Simulation summary

## hexagonal germanium(IV) oxide, oxygen–germanium divacancy
hybrid DFT (HSE06) results
remark: the host may rearrange around v_Ge–v_O(0); v_Ge–v_O(0) may not be converged; v_Ge–v_O can rearrange into a lower defect
(+1/0) thermodynamic transition level above the valence band edge: 2.06 eV
(+1/0) thermodynamic transition level below the conduction band edge: 3.40 eV
(0/-2) thermodynamic transition level above the valence band edge: 3.87 eV
(0/-2) thermodynamic transition level below the conduction band edge: 1.60 eV

## monoclinic hafnium(IV) oxide, complex of a tungsten atom occupying a hafnium lattice site and a barium atom occupying a hafnium lattice site
DFT (r2SCAN) results
(+1/0) thermodynamic transition level above the valence band edge: 0.43 eV
(0/-1) thermodynamic transition level above the valence band edge: 2.79 eV
(-1/-2) thermodynamic transition level above the valence band edge: 3.36 eV

## BiRhS in P213, cubic, vacant bismuth site
r²SCAN with HSE06 band edges results
remark: further charges may be stable
(+2/+1) thermodynamic transition level above the valence band edge: 0.23 eV
(+2/+1) thermodynamic transition level below the conduction band edge: 0.71 eV
(+1/0) thermodynamic transition level above the valence band edge: 0.59 eV
(+1/0) thermodynamic transition level below the conduction band edge: 0.34 eV

## zircon-type hafnium(IV) silicate, complex of an aluminum atom occupying a silicon lattice site and an aluminum atom occupying a silicon lattice site
hybrid DFT (HSE06) results
(0/-2) thermodynamic transition level above the valence band edge: 1.19 eV
(0/-2) thermodynamic transition level below the conduction band edge: 6.05 eV

## ordered Hf0.5Zr0.5O2 in Pc, monoclinic, complex of a tantalum atom occupying a hafnium lattice site and an aluminum atom occupying a hafnium lattice site, ordered alloy phase
PBE0 results
remark: some electrons of Al_Hf–Ta_Hf(-4) may be the host's own; Al_Hf–Ta_Hf(-4) may not be converged; some electrons of Al_Hf–Ta_Hf(-5) may be the host's own; Al_Hf–Ta_Hf(-5) may not be converged
(-4/-5) thermodynamic transition level above the valence band edge: 5.82 eV

## orthorhombic antiperovskite Ca3OSi in Pnma, orthorhombic, fluorine atom occupying an oxygen lattice site
r²SCAN with HSE06 band edges results
remark: further charges may be stable
(+1/0) thermodynamic transition level above the valence band edge: 0.61 eV
(+1/0) thermodynamic transition level below the conduction band edge: 0.00 eV

## InGaZnO4 in P2/m, N on O's site next to Zn on Ga's site, an ordered alloy
PBE0 results
(-1/-2) thermodynamic transition level above the valence band edge: 3.01 eV

## CdS (cadmium monosulfide) in P63mc, hexagonal, yttrium atom occupying a cadmium lattice site, 2b position, fractional coordinates 1/3, 2/3, 0.17
hybrid DFT (HSE06) results
(+1/0) thermodynamic transition level above the valence band edge: 2.14 eV
(+1/0) thermodynamic transition level below the conduction band edge: 0.03 eV

## corundum (aluminum(III) oxide), complex of an yttrium atom occupying an aluminum lattice site and a magnesium atom occupying an aluminum lattice site
hybrid DFT (HSE06) results
(+2/+1) thermodynamic transition level above the valence band edge: 0.10 eV
(+2/+1) thermodynamic transition level below the conduction band edge: 8.01 eV
(+1/0) thermodynamic transition level above the valence band edge: 0.40 eV
(+1/0) thermodynamic transition level below the conduction band edge: 7.70 eV
(0/-1) thermodynamic transition level above the valence band edge: 1.09 eV
(0/-1) thermodynamic transition level below the conduction band edge: 7.02 eV

## Ag2F8Zn3 in C2/m, monoclinic, zinc interstitial
r²SCAN with HSE06 band edges results
remark: further charges may be stable
(+2/0) thermodynamic transition level above the valence band edge: 2.69 eV

## ilmenite-type LiNbO3 in R-3, Cl on O's site
r²SCAN with HSE06 band edges results
(+1/0) thermodynamic transition level above the valence band edge: 3.99 eV

## brannerite-type ZnV2O6 in C2/m, N on O's site, site 4i at 0.31 0 0.43
hybrid DFT (HSE06) results
remark: further charges may be stable
(+3/+2) thermodynamic transition level above the valence band edge: 1.42 eV
(+3/+2) thermodynamic transition level below the conduction band edge: 2.57 eV
(+2/+1) thermodynamic transition level above the valence band edge: 1.91 eV
(+2/+1) thermodynamic transition level below the conduction band edge: 2.08 eV
(+1/-1) thermodynamic transition level above the valence band edge: 2.19 eV
(+1/-1) thermodynamic transition level below the conduction band edge: 1.79 eV

## Hf3N4 in C2/m, Sc on Hf's site, site 4i at 0.23 0 0.73
hybrid DFT (HSE06) results
(0/-1) thermodynamic transition level above the valence band edge: 0.00 eV
(0/-1) thermodynamic transition level below the conduction band edge: 1.89 eV

## Ag2GeHgS2Te2 in C2, monoclinic, nitrogen atom occupying a tellurium lattice site
r²SCAN+rVV10 with HSE06 band edges results
(0/-1) thermodynamic transition level above the valence band edge: 0.07 eV
(0/-1) thermodynamic transition level below the conduction band edge: 0.79 eV

## K2Pb(SO4)2 in R-3m, Cl on O's site, site 6c at 0 0 0.33
hybrid DFT (HSE06) results
(+1/-1) thermodynamic transition level above the valence band edge: 3.02 eV
(+1/-1) thermodynamic transition level below the conduction band edge: 3.05 eV

## Li3AlN2 (lithium aluminum nitride) in Ia-3, cubic, vacant lithium site
r²SCAN with HSE06 band edges results
remark: further charges may be stable
(0/-1) thermodynamic transition level above the valence band edge: 0.92 eV
(0/-1) thermodynamic transition level below the conduction band edge: 3.23 eV

## a-N40O20Si40, interstitial gold, site-averaged
DFT (r2SCAN) results
remark: the same calculation in HSE06 failed its lab check in oxides; a learned potential made the glass
(+2/+1) thermodynamic transition level above the valence band edge: -0.63 eV
(+1/0) thermodynamic transition level above the valence band edge: 1.67 eV
(0/-1) thermodynamic transition level above the valence band edge: 1.50 eV
(+1/-1) thermodynamic transition level above the valence band edge: 1.58 eV

## c-diindium trioxide, complex of a vacant indium site and a magnesium atom occupying an indium lattice site
PBE0 results
remark: Mg_In–v_In(-4) may not be converged
(-3/-4) thermodynamic transition level above the valence band edge: 2.97 eV

## monoclinic indium orthotantalate, vacant oxygen site, Wyckoff position 4g (0.24, 0.12, 0.6)
DD-RSH-CAM results
remark: further charges may be stable
(+2/0) thermodynamic transition level above the valence band edge: 4.14 eV
(+2/0) thermodynamic transition level below the conduction band edge: 2.37 eV
(0/-1) thermodynamic transition level above the valence band edge: 5.58 eV
(0/-1) thermodynamic transition level below the conduction band edge: 0.92 eV
(-1/-2) thermodynamic transition level above the valence band edge: 5.92 eV
(-1/-2) thermodynamic transition level below the conduction band edge: 0.58 eV

## As4In2MgSn in I-42m, tetragonal, vacant indium site
hybrid DFT (HSE06) results
remark: further charges may be stable
(+1/0) thermodynamic transition level above the valence band edge: 0.92 eV
(+1/0) thermodynamic transition level below the conduction band edge: 0.00 eV

## CaF6LiTm in P42nm, tetragonal, vacant fluorine site, 4c site (0.2, 0.2, 0.51)
DD-RSH-CAM results
remark: further charges may be stable; 4f levels left out
(+1/0) thermodynamic transition level above the valence band edge: 10.77 eV
(+1/0) thermodynamic transition level below the conduction band edge: 2.83 eV
(0/-1) thermodynamic transition level above the valence band edge: 11.66 eV
(0/-1) thermodynamic transition level below the conduction band edge: 1.94 eV

## hexagonal antiperovskite Ba3NSb in P63/mmc, hexagonal, oxygen atom occupying an antimony lattice site
r²SCAN+rVV10 with HSE06 band edges results
remark: further charges may be stable
(+1/0) thermodynamic transition level above the valence band edge: 0.67 eV
(+1/0) thermodynamic transition level below the conduction band edge: 0.76 eV

## Li3O6SbZn2 in C2/m, monoclinic, cobalt atom occupying a zinc lattice site
r²SCAN with HSE06 band edges results
(+2/+1) thermodynamic transition level above the valence band edge: 0.84 eV
(+2/+1) thermodynamic transition level below the conduction band edge: 3.71 eV
(+1/0) thermodynamic transition level above the valence band edge: 2.44 eV
(+1/0) thermodynamic transition level below the conduction band edge: 2.11 eV
(0/-1) thermodynamic transition level above the valence band edge: 4.47 eV
(0/-1) thermodynamic transition level below the conduction band edge: 0.07 eV

## Li3SbO4 (lithium orthoantimonate) in P2/c, monoclinic, vacant oxygen site, Wyckoff position 4g (0.26, 0.14, 0.02)
DD-RSH-CAM results
remark: further charges may be stable
(+2/0) thermodynamic transition level above the valence band edge: 3.89 eV
(+2/0) thermodynamic transition level below the conduction band edge: 3.17 eV

## Al2InSb3 in Cc, monoclinic, antimony interstitial
r²SCAN+rVV10 with HSE06 band edges results
remark: further charges may be stable
(+3/+2) thermodynamic transition level above the valence band edge: 0.23 eV
(+3/+2) thermodynamic transition level below the conduction band edge: 1.39 eV
(+2/+1) thermodynamic transition level above the valence band edge: 0.30 eV
(+2/+1) thermodynamic transition level below the conduction band edge: 1.32 eV
(+1/0) thermodynamic transition level above the valence band edge: 0.31 eV
(+1/0) thermodynamic transition level below the conduction band edge: 1.30 eV

## AsBaFMg in P4/nmm, tetragonal, fluorine antisite on the arsenic site
r²SCAN with HSE06 band edges results
remark: further charges may be stable
(+2/+1) thermodynamic transition level above the valence band edge: 0.93 eV
(+2/+1) thermodynamic transition level below the conduction band edge: 1.27 eV
(+1/0) thermodynamic transition level above the valence band edge: 1.47 eV
(+1/0) thermodynamic transition level below the conduction band edge: 0.73 eV

## Mg2OSe in Pmmn, interstitial Se
r²SCAN with HSE06 band edges results
(+2/+1) thermodynamic transition level above the valence band edge: 0.28 eV
(+2/+1) thermodynamic transition level below the conduction band edge: 3.29 eV
(+1/0) thermodynamic transition level above the valence band edge: 0.39 eV
(+1/0) thermodynamic transition level below the conduction band edge: 3.18 eV
(0/-2) thermodynamic transition level above the valence band edge: 2.81 eV
(0/-2) thermodynamic transition level below the conduction band edge: 0.76 eV

## Ca2SnO4 in Imma, interstitial O
hybrid DFT (HSE06) results
remark: further charges may be stable
(0/-2) thermodynamic transition level above the valence band edge: 2.89 eV
(0/-2) thermodynamic transition level below the conduction band edge: 0.85 eV

## ordered Ga0.125Al0.875N in Cm, monoclinic, vacant nitrogen site, Wyckoff site 4b, x = 0.15, y = 0.25, z = 0.17
hybrid DFT (HSE06) results
remark: further charges may be stable
(+3/+1) thermodynamic transition level above the valence band edge: 0.75 eV
(+3/+1) thermodynamic transition level below the conduction band edge: 4.48 eV
(+1/0) thermodynamic transition level above the valence band edge: 4.01 eV
(+1/0) thermodynamic transition level below the conduction band edge: 1.22 eV
(0/-1) thermodynamic transition level above the valence band edge: 4.45 eV
(0/-1) thermodynamic transition level below the conduction band edge: 0.77 eV

## marcasite ferrous disulfide in Pnnm, orthorhombic, nitrogen atom occupying a sulfur lattice site
r²SCAN with HSE06 band edges results
(+1/0) thermodynamic transition level above the valence band edge: 0.65 eV
(+1/0) thermodynamic transition level below the conduction band edge: 1.58 eV
(0/-1) thermodynamic transition level above the valence band edge: 1.05 eV
(0/-1) thermodynamic transition level below the conduction band edge: 1.19 eV

## AlP3Sr3 in Cmce, orthorhombic, vacant strontium site, 8f (0, 0.17, 0.15)
r²SCAN+rVV10 with HSE06 band edges results
(-1/-2) thermodynamic transition level above the valence band edge: 0.69 eV
(-1/-2) thermodynamic transition level below the conduction band edge: 1.10 eV

## Mo2O7Zn in P21, monoclinic, aluminum atom occupying a zinc lattice site
r²SCAN with HSE06 band edges results
remark: further charges may be stable
(+1/0) thermodynamic transition level above the valence band edge: 3.48 eV
(+1/0) thermodynamic transition level below the conduction band edge: 1.37 eV